First-principles data

At the r2SCAN+rVV10 level, Ba4SbSe2Br in I4/mmm shows a unit-cell volume of 616.8 Å³ and a number of formula units Z of 2.
According to GFN1-xTB (tight binding), NbWSe2S2 in P3m1 has a unit-cell volume of 105.5 Å³ and a number of formula units Z of 1.
According to SCAN, PbCaZr2O6 in P4/mmm has a unit-cell volume of 140.9 Å³, a number of atoms in the cell of 10 and a volume per atom of 14.09 Å³.
According to rev-vdW-DF2, Mo4STe7 in P3m1 has a unit-cell volume of 291.4 Å³ and a number of formula units Z of 1.
At the r²SCAN level, Ba7SrBi4Al4O24 in P-43m shows a unit-cell volume of 532.4 Å³ and a number of formula units Z of 1.
At the r²SCAN level, La3Pd3Al8 in C2/m shows a unit-cell volume (28 atoms) of 558.9 Å³.
According to r²SCAN, BaAl2O(BO3)2 in R32 has a unit-cell volume (hexagonal axes, 36 atoms) of 535.3 Å³ and a volume per atom of 14.87 Å³.
According to HISS, In2BiSe in Fddd has a unit-cell volume (Z = 8) of 876.1 Å³.